Simulation summary

SiC (P3m1, No. 156) was studied in DFT-r2SCAN, where its lattice dilation term of the bandgap temperature coefficient at 300 K equals 0.00 meV/K, its implicit (lattice dilation) part of the zero-point bandgap correction equals 0.00 meV and its implicit (lattice dilation) shift of Eg at 300 K from its static-lattice value equals -1 meV. ZrSiO4 (I41/amd) was studied in DFT-r2SCAN, where its lattice dilation term of the bandgap temperature coefficient at 300 K equals -0.05 meV/K, its implicit (lattice dilation) part of the zero-point bandgap correction equals -36 meV and its implicit (lattice dilation) shift of Eg at 300 K from its static-lattice value equals -43 meV. cesium silver selenide (CsAgSe4) (P212121, No. 19) was studied in DFT-r2SCAN, where its lattice dilation term of the bandgap temperature coefficient at 300 K equals 0.04 meV/K, its implicit (lattice dilation) part of the zero-point bandgap correction equals 2 meV and its implicit (lattice dilation) shift of Eg at 300 K from its static-lattice value equals 13 meV. MgTe (F-43m) was studied in DFT-r2SCAN, where its explicit (electron-phonon) part of the temperature derivative of the energy gap at 300 K equals -0.90 meV/K, its zero-point vibrational correction to the bandgap without lattice expansion equals -114 meV and its phonon-induced band gap shift at 300 K (fixed lattice, including zero-point motion) equals -324 meV. Cu2CdSiTe2Se2 (Fmm2) was studied in DFT-r2SCAN, where its explicit (electron-phonon) part of the temperature derivative of the energy gap at 300 K equals -0.15 meV/K, its zero-point vibrational correction to the bandgap without lattice expansion equals -28 meV and its phonon-induced band gap shift at 300 K (fixed lattice, including zero-point motion) equals -60 meV. Ge3SiO8 (P3221) was studied in DFT-r2SCAN, where its lattice dilation term of the bandgap temperature coefficient at 300 K equals -0.07 meV/K, its implicit (lattice dilation) part of the zero-point bandgap correction equals -18 meV and its implicit (lattice dilation) shift of Eg at 300 K from its static-lattice value equals -29 meV. Ga8As7P (F-43m, No. 216) was studied in DFT-r2SCAN, where its lattice dilation term of the bandgap temperature coefficient at 300 K equals -0.14 meV/K, its implicit (lattice dilation) part of the zero-point bandgap correction equals -33 meV and its implicit (lattice dilation) shift of Eg at 300 K from its static-lattice value equals -54 meV.